Computed values

Task: estimate the r²SCAN+U result for O3-NaFeO2.
Answer: distance to the next valence band of its spin 0.00 eV

Task: estimate the r²SCAN+U result for NiGaBO4 (Cmcm).
Answer: distance to the next valence band of its spin 0.27 eV

Task: estimate the r²SCAN+rVV10 result for K2NaNpCl6 (P21/c).
Answer: distance to the next valence band of its spin 0.00 eV

Q: What does r²SCAN+U give for MgFe4(PO4)4 (P-1)?
A: The distance to the next valence band of its spin is 1.28 eV.

Task: estimate the r2SCAN meta-GGA result for NaPt(SO4)2 (C2/m).
Answer: distance to the next valence band of its spin 0.24 eV

Q: What does r²SCAN+rVV10 give for RbAgInBr6 (C2)?
A: The distance to the next valence band of its spin is 0.21 eV.

Q: What does r²SCAN+U+rVV10 give for Mn2IBr3 (P-3m1)?
A: The distance to the next valence band of its spin is 0.00 eV.

Q: What does r²SCAN+U give for Ba3MnTa2O9 (P-3m1)?
A: The distance to the next valence band of its spin is 0.00 eV.